Calculated properties

Crystal  Symmetry  System  Theory  Remark  Result
cubic Tl$_3$Sm  Pm$\bar{3}$m, no. 221  (100) slab, top layer 2 Tl, then SmTl  r2SCAN  -  vacuum work function 4.06 eV
Ag4TeS5  I4/m  (001) surface  r2SCAN  -  vacuum work function 4.87 eV
rhombohedral ErKS$_2$  R$\bar{3}$m, no. 166  hole-type charge carriers  HSE06  -  S (300 K, doping 1e+18 cm⁻³) 558 μV K⁻¹; S (300 K, doping 1e+19 cm⁻³) 361 μV K⁻¹; S (300 K, doping 1e+20 cm⁻³) 178 μV K⁻¹; S (300 K, doping 1e+21 cm⁻³) 42 μV K⁻¹
C3H3KO3  P21/c  -  r²SCAN+rVV10  -  principal component of the electric field gradient at the potassium site 1.92 ×10²¹ V/m²; potassium electric field gradient (EFG) asymmetry parameter 0.92; K quadrupolar coupling constant C$_Q$ (absolute value) 2.80 MHz; highest pure quadrupole resonance frequency of potassium 1.59 MHz
rhombohedral AgPd$_3$Ba$_2$  R$\bar{3}$m, no. 166  -  r2SCAN  -  first-neighbor distance r(Pd–Ag) 2.83 Å; first-neighbor distance r(Ba–Pd) 3.30 Å
scheelite-type SrMoO4  I41/a  Ta substituting for Mo, 1 in 4  r2SCAN  doubtful: the cell may not be fully relaxed  largest local spin magnetic moment μ$_{spin}$ 0.220 μ_B
monoclinic C$_4$H$_{16}$N$_2$O$_8$S$_2$Zn  C2/m, no. 12  -  r²SCAN+rVV10  -  first-neighbor distance r(N–H) 1.02 Å; first-neighbor distance r(H–C) 1.09 Å; first-neighbor distance r(O–S) 1.46 Å; first-neighbor distance r(Zn–O) 1.96 Å
Cs6K3GaSb4  P63/mmc  -  r²SCAN+rVV10  -  principal component of the electric field gradient at the cesium site 6.91 ×10²¹ V/m²; cesium electric field gradient (EFG) asymmetry parameter 0.14; Cs quadrupolar coupling constant C$_Q$ (absolute value) 0.573 MHz; highest pure quadrupole resonance frequency of cesium 0.122 MHz; principal component of the electric field gradient at the potassium site -1.77 ×10²¹ V/m²; potassium electric field gradient (EFG) asymmetry parameter 0.22
bilayer with MoSe$_2$ on top of Cu$_2$WS$_4$  -  -  HSE06 with r²SCAN's spin-orbit shift  -  calculated E$_g$(Cu$_2$WS$_4$) 2.48 eV; calculated E$_g$(MoSe$_2$) 1.79 eV
tetragonal SnPt$_6$Ti  P4/mmm, no. 123  tin-site lead ($\mathrm{Pb_{Sn}}$), 1 in 4  r2SCAN  -  a-axis length 3.974 Å; unit cell dimension c 8.009 Å; ⟨d⟩ from the doped site to its 12 NNs 2.900 Å; volume change per atom 0.722 %
a-Te-Ge-As-Sb (29 at.% Ge, 22 at.% As and 19 at.% Sb, balance Te)  -  -  r²SCAN+rVV10  a learned potential made the glass; its conductivities tend to be high  amorphous limit of thermal conductivity (Cahill–Pohl) at 300 K 0.32 W/(m K); Cahill minimum lattice thermal conductivity κ$_{min}$ at high temperature 0.33 W/(m K); longitudinal acoustic (LA) sound velocity v$_{LA}$ 2.65 km s⁻¹; transverse elastic wave velocity 1.49 km s⁻¹
tetragonal PtPd$_3$S$_4$  P4$_2$/m, no. 84  (121) slab, top layer S, then S and Pt, from the bulk band edges  HSE06  -  surface EA 5.29 eV
tetragonal ScCu$_2$GdO$_2$Se$_2$  P4mm, no. 99  -  r2SCAN  -  AFM–PM transition temperature T$_N$ 4.6 K; mean-field ordering temperature 11 K; Weiss constant θ -10 K; magnon bandwidth 0.80 meV; maximum magnon velocity 0.33 km s⁻¹
trigonal Zn$_3$PtRh$_2$  P$\bar{3}$m1, no. 164  -  r2SCAN  -  calculated electronic band gap 0.00 eV
w-indium nitride  -  -  LDA  -  frequency of the lowest Γ-point optical mode (negative values denote imaginary frequencies) 84.78 cm⁻¹
CaZr2TeO8  Cmmm  Ni on Zr's site  r²SCAN with HSE06 band edges  -  zero-phonon line energy E$_{ZPL}$ for capture of an electron by the defect with charge -1 2.04 eV; Franck–Condon shift for electron capture at charge -1 1.10 eV; ⟨ħω⟩ (e⁻ capture, initial q = -1) 66 meV; lower limit on the Huang–Rhys factor for electron capture by a center of charge -1 16.7; classical nonradiative multiphonon (NMP) barrier for electron capture in charge state -1 0.20 eV; vertical emission energy for radiative electron capture by the -1 state 0.94 eV
orthorhombic HgCs$_3$Cl$_5$  Pnma, no. 62  (001) slab, top layer Cl, then Cs, from the bulk band edges  r²SCAN+rVV10  -  surface ionization potential 6.50 eV
monoclinic Al$_3$Mo$_2$Nb$_4$C$_3$  C2/c, no. 15  -  r2SCAN  -  n(Nb 4d) per atom summed over filled states 4.1; centroid of the occupied Nb 4d PDOS (E$_F$ = 0) -3.32 eV; n(Mo 4d) per atom summed over filled states 5.2; centroid of the occupied Mo 4d PDOS (E$_F$ = 0) -3.29 eV; n(Al 3p) per atom summed over filled states 2.1; centroid of the occupied Al 3p PDOS (E$_F$ = 0) -3.27 eV
monoclinic In$_2$TlCs$_3$Br$_6$  C2/m, no. 12  -  HSE06  -  calculated electronic band gap 3.27 eV
orthorhombic K$_3$PS$_4$ (potassium tetrathiophosphate)  Pnma, no. 62  at 300 K  r²SCAN+rVV10  -  κ$_L$ 0.61 W/(m K); lattice thermal conductivity κ$_l$ in the absence of isotopic disorder 0.61 W/(m K); κ$_{lat}$ (grain size 100 nm) 0.56 W/(m K); thermal diffusivity α (lattice only) 0.43 mm²/s; isochoric volumetric heat capacity 1.41 MJ/(m³ K); anharmonic phonon line width in % of frequency (heat-capacity-weighted average) 5.1
Sr2LuIn3O8  R-3m  -  PBEsol  -  cell volume per atom 15.3 A^3/atom
monoclinic Zr$_2$AsSe$_6$  C2/m, no. 12  -  r²SCAN+rVV10  -  mean Bader atomic volume of zirconium 13.2 Å³; mean Bader atomic volume of arsenic 16.3 Å³; mean Bader atomic volume of selenium 31.0 Å³
monoclinic OsSbSe  P2$_1$/c, no. 14  selenium-site bromine ($\mathrm{Br_{Se}}$), in the growth that favours it most  r²SCAN with HSE06 band edges  further charges may be stable  ΔE$_f$(q = +1) with the Fermi energy at the VBM 1.20 eV; ΔE$_f$(q = 0) with the Fermi energy at the VBM 2.31 eV; ΔE$_f$(q = -1) with the Fermi energy at the VBM 3.57 eV
YGe/InAs(100) interface  -  -  r²SCAN with HSE06 band edges  this method failed its lab check  Schottky barrier Φ$_n$ -0.62 eV; Schottky barrier Φ$_p$ 0.87 eV
tetragonal GaV$_5$B$_2$  I4/mcm, no. 140  -  r2SCAN  -  B quadrupolar coupling constant C$_Q$ (absolute value) 0.418 MHz; highest pure quadrupole resonance frequency of boron 0.209 MHz
ZrVGe  I4/mmm  -  r2SCAN  -  upper limit of the phonon spectrum 297 cm⁻¹; phonon band center 199 cm⁻¹; Debye temperature from the mean phonon frequency 382 K; maximum phonon gap 0 cm⁻¹; zero-point vibrational energy 37.1 meV/atom; constant-volume specific heat capacity at 298 K 0.321 kJ/(kg K)
Pd4GeSi3  Pm  -  r2SCAN  -  bulk modulus 155 GPa
triclinic C$_{10}$H$_8$FNO$_2$S  P$\bar{1}$, no. 2  -  HSE06  -  calculated E$_g$^dir 5.15 eV; calculated E$_g$^SOC 5.09 eV
orthorhombic Ag$_2$ZrSe$_2$O$_6$F$_2$  Cmce, no. 64  zirconium vacancy ($\mathrm{V_{Zr}}$), in equilibrium with the phases into which the crystal would decompose  r²SCAN with HSE06 band edges  -  ΔE$_f$(q = -3) with the Fermi energy at the VBM 8.12 eV; ΔE$_f$(q = -4) with the Fermi energy at the VBM 10.71 eV
Sc6Pd5Bi  Immm  -  r2SCAN  -  free-carrier plasma frequency 3.78 eV; Fermi velocity v$_F$ (rms) 4.51 ×10⁵ m/s; resistivity–mean free path product (ρλ) 16.5 ×10⁻¹⁶ Ω m²; lowest plasma frequency ω$_p$ 3.39 eV; largest intraband plasma frequency 4.41 eV; resistivity–mean free path product along the best axis 12.7 ×10⁻¹⁶ Ω m²
TiNi2Si2  I4/mmm  -  PBEsol  -  frequency of the lowest Γ-point optical mode (negative values denote imaginary frequencies) 173.0 cm⁻¹
tetragonal YSr$_4$Te$_5$  I4/m, no. 87  -  r²SCAN+rVV10  -  imaginary part of the interband dielectric function at 3 eV 2.7; imaginary part of the interband dielectric function at 5 eV 6.4